First-principles data

r²SCAN run on tetragonal LiBSe2 (space group No. 122), uniaxial strain ∥ [001]: -1.5% finished: hole conductivity effective mass (directional harmonic mean) = 0.389 m0, median energy of optical transitions = 6.388 eV, elastic strain energy = 0.566 meV/atom, uniaxial stress (tension positive) = -0.612 GPa
r²SCAN+rVV10 run on La2AuScTe5 (space group Cmc21) finished: electron band mass = 0.58 m0
r²SCAN+rVV10 shifted to the HSE06 gap run on C14H10N2 (space group P21/c) finished: refractive index (589 nm, 29° from c) = 1.70, refractive index n along [010] at λ = 589 nm = 2.01, index of refraction at 589 nm along a principal axis tilted 37° from a = 2.58
r²SCAN+U shifted to the HSE06 gap run on LaCr2CmO6 (space group Pmc21) finished: lowest photon energy with direct absorption coefficient α_dir ≥ 1 μm⁻¹ = 4.61 eV, calculated E_onset − Eg = 0.26 eV, lowest photon energy with direct absorption coefficient α_dir ≥ 10 μm⁻¹ = 5.16 eV, direct-transition absorption coefficient α(589 nm) = 0.00 per μm, limiting efficiency of a 0.5-micrometre-thick solar cell based on the direct absorption spectrum = 0.0 %
r²SCAN+rVV10 run on tetragonal Ag6TaNbTe8 (space group No. 115) finished: density of states effective mass for electrons = 1.2 m0, CB effective density of states at 300 K = 3.4e+19 per cm³, gap to the next-higher conduction band = 0.07 eV, hole mass = 0.58 m0, density of states effective mass of holes = 1.4 m0, NV (300 K) = 4e+19 per cm³
r²SCAN run on C15 TaCo2, Sb on the Co site, site fraction 1/16 finished: ΔE_sub = 0.7 eV
HSE run on rhombohedral Hg4Mg3Se2Te5 (space group No. 160) (remark: doubtful: it includes the strain energy of another functional's geometry) finished: heat of formation = -0.6 eV atom⁻¹
r²SCAN+D3(BJ) run on orthorhombic Ti2BrI5 (space group No. 38), Te on the I site (site 3 of 3), site fraction 1/20 finished: largest local magnetic moment (spin contribution) = 0.924 μ_B
r²SCAN run on hexagonal ZrNiAs (space group No. 194) finished: electric field gradient Vzz at Ni = -2.57 ×10²¹ V/m², EFG asymmetry parameter η at the Ni site = 0.00, abs(CQ) for Ni = 10.1 MHz, highest Ni NQR frequency = 5.03 MHz, electric field gradient Vzz at As = -1.86 ×10²¹ V/m², EFG asymmetry parameter η at the As site = 0.00
r²SCAN run on hexagonal Hf4C2BiTe (space group No. 187) finished: elastic stiffness constant C11 = 230 GPa, elastic stiffness constant C12 = 113 GPa, elastic stiffness constant C13 = 88.9 GPa, elastic stiffness constant C33 = 253 GPa, elastic stiffness constant C44 = 95.8 GPa
r²SCAN + SOC run on rhombohedral Cd5Te4S (space group No. 160), hole carriers (remark: The undoped crystal's own electrons and holes change the coefficient by 10 μV/K or more up to 10¹⁸ per cm³ at 600 K and up to 10¹⁹ at 900 K, and the second set's often at heavier doping and lower temperature too. Those values hang on the gap, and on giving electrons and holes the same relaxation time. r2SCAN usually makes a gap too narrow. HSE06 gives these bands a gap of 0.84 eV) finished: thermoelectric power (TEP) at 600 K with doping of 1e+18 per cubic centimetre = 437 μV K⁻¹, thermoelectric power (TEP) at 600 K with doping of 1e+19 per cubic centimetre = 268 μV K⁻¹, thermoelectric power (TEP) at 600 K with doping of 1e+20 per cubic centimetre = 122 μV K⁻¹, thermoelectric power (TEP) at 600 K with doping of 1e+21 per cubic centimetre = 64 μV K⁻¹
r²SCAN run on monoclinic Ir2Sn3 (space group No. 15) finished: lightness in the CIE L*a*b* color space = 74, a* coordinate in CIELAB color space = -2, CIE 1976 b* coordinate = 2, CIE 1976 a,b chroma = 2
r²SCAN run on orthorhombic Hf3N2O3 (space group No. 63) finished: softest optical mode frequency at q = 0 (negative if unstable) = 87.64 cm⁻¹, orientation-averaged phonon thermal conductivity at 300 K = 16.10 W/(m·K), orientation-averaged phonon thermal conductivity at 300 K for isotopically pure material = 16.16 W/(m·K)
r²SCAN+rVV10 run on RbPbI2F (space group P4/mmm) finished: in-plane (ab) electron effective mass = 0.16 m0, c-axis electron effective mass = 3.0 m0
rVV10 run on rhombohedral TiNBr (space group No. 166) finished: softest optical mode frequency at q = 0 (negative if unstable) = 78.55 cm⁻¹
r²SCAN+rVV10 run on fluorite-type PtIn2 (111)/cubic BeS (111)B junction finished: d_min (film–substrate) = 2.18 Å, interface dipole barrier = -0.627 eV